Formula	Space group	Case	Method	Result
Ta4NiPt	I422	-	vdW-DF-cx	N(E) within ~0.4 eV of EF 0.815 states/eV per atom; ΔE_mix vs. I4/mcm Ta2Ni and I4/mcm Ta2Pt -4.749 meV/atom
Ra2HgAs2	P4/mbm	Bi substituting for As, 1 in 12	HSE06	N(E) within ~0.4 eV of EF 0.261 states/eV per atom
GeS2	Pa-3	-	HSE06+D3(BJ)	N(E) within ~0.4 eV of EF 0.187 states/eV per atom
C54 TiSi2	Fddd	-	AM05	N(E) within ~0.4 eV of EF 0.356 states/eV per atom
Zr3C2	R-3m	neutral vacancy on the C sublattice (VC), cell size N_atoms = 35	HISS	N(E) within ~0.4 eV of EF 0.427 states/eV per atom
In2GaBSb2P2	Pmm2	-	r²SCAN+SOC	N(E) within ~0.4 eV of EF 0.125 states/eV per atom; ΔE_mix vs. Pmm2 In2GaBSb4 and Pmm2 In2GaBP4 84.27 meV/atom
ZrTi2N3	P-3m1	-	r2SCAN	N(E) within ~0.4 eV of EF 0.362 states/eV per atom
In6N3PAs2	P31m	pressurized to 4 GPa	r²SCAN+D3(BJ)-ATM	N(E) within ~0.4 eV of EF 0.121 states/eV per atom
Sn3In3Au4Sb2	Cm	-	HSE06	N(E) within ~0.4 eV of EF 0.342 states/eV per atom
NiZr3Si3	C2/m	-	vdW-DF-cx	N(E) within ~0.4 eV of EF 0.499 states/eV per atom
CuNiSrSi	P6_3mc	-	AM05	N(E) within ~0.4 eV of EF 0.468 states/eV per atom
Al4OsLa	Pmma	-	PBEsol	N(E) within ~0.4 eV of EF 0.417 states/eV per atom
Cu2Mn	Pnma	lattice parameters set to MnPt2 values	r2SCAN	N(E) within ~0.4 eV of EF 0.475 states/eV per atom; largest local spin magnetic moment μ_spin 4.091 μ_B
AlMnSc2C	C2/m	-	WC	N(E) within ~0.4 eV of EF 0.444 states/eV per atom
Al2RhZr6	P-62m	neutral Zr antisite on the Al site (ZrAl), cell size N_atoms = 27	r2SCAN	N(E) within ~0.4 eV of EF 0.947 states/eV per atom
Al3Fe2Si	Fd-3m	As atom occupying an Al lattice site (AsAl), substitution level 1/12	r²SCAN+rVV10	N(E) within ~0.4 eV of EF 0.505 states/eV per atom
Ca4MgAg3	P4/mmm	-	r²SCAN+SOC	N(E) within ~0.4 eV of EF 0.698 states/eV per atom
Zr2Si	I4/mcm	Re atom occupying a Si lattice site (ReSi), 12.5% Re substitution	HSEsol	N(E) within ~0.4 eV of EF 0.560 states/eV per atom
Cu3RhMg4	P4/mmm	Au atom occupying a Rh lattice site (AuRh), substitution level 1/4	r2SCAN	N(E) within ~0.4 eV of EF 0.344 states/eV per atom
Ni4Hf3Ge2Si2	C2/m	-	r2SCAN	N(E) within ~0.4 eV of EF 0.338 states/eV per atom
Ru9Ir5	P3m1	Co substituting for Ru (site 4 of 9), 11.1% Co	PBEsol+SOC	N(E) within ~0.4 eV of EF 0.948 states/eV per atom; largest local spin magnetic moment μ_spin 1.444 μ_B; maximum on-site orbital magnetic moment (absolute value) 0.080 μ_B
Zr3Te2	I4/mmm	I substituting for Te, 1 in 10	LDA	N(E) within ~0.4 eV of EF 0.734 states/eV per atom
Al2AuBaGe	I4mm	Sb atom occupying a Ge lattice site (SbGe), substitution level 1/5	HSE06	N(E) within ~0.4 eV of EF 0.262 states/eV per atom
Ag2CuSnSe4	I-4	Co substituting for Cu, 1 in 4	r²SCAN+rVV10	N(E) within ~0.4 eV of EF 0.471 states/eV per atom; spin polarization near EF 2.98 %; total spin magnetic moment of the cell 2.838 μ_B; largest local spin magnetic moment μ_spin 2.337 μ_B
Se	I4/mmm	-	HLE17	N(E) within ~0.4 eV of EF 0.633 states/eV per atom
PdCo13	Cm	-	PBEsol	N(E) within ~0.4 eV of EF 0.959 states/eV per atom; spin polarization near EF -52.66 %; largest local spin magnetic moment μ_spin 1.751 μ_B
Nb5Ti	C2/m	-	r2SCAN	N(E) within ~0.4 eV of EF 1.409 states/eV per atom
La2AuZnGe2	P-6m2	-	optB88-vdW	N(E) within ~0.4 eV of EF 0.662 states/eV per atom
IrFe3	P4/mmm	-	PBEsol	N(E) within ~0.4 eV of EF 0.842 states/eV per atom; spin polarization near EF -4.45 %; largest local spin magnetic moment μ_spin 2.716 μ_B
Ag6YMg	C2/m	-	r2SCAN	N(E) within ~0.4 eV of EF 0.366 states/eV per atom
ZnCaSi	P6_3/mmc	Sn atom occupying a Si lattice site (SnSi), 25% Sn substitution	WC	N(E) within ~0.4 eV of EF 0.297 states/eV per atom
Hf5TiZr2O2	I4/mmm	-	AM05	N(E) within ~0.4 eV of EF 0.821 states/eV per atom